HgAg2TeBr2 in Cmc21; DFT-r2SCAN; cell volume (Z = 4): 734.9 Å³
MgCuO2 in R-3m; DFT-PBE; cell volume (hexagonal axes): 116.5 Å³; number of atoms in the cell: 12
AuCsO in I4/mmm; SevenNet-l3i5 (machine-learned potential); cell volume (Z = 8): 683.7 Å³; volume per atom: 28.49 Å³
GaPt3Si5 in Pmn21; DFT-r2SCAN; cell volume: 292.0 Å³; number of atoms in the cell: 18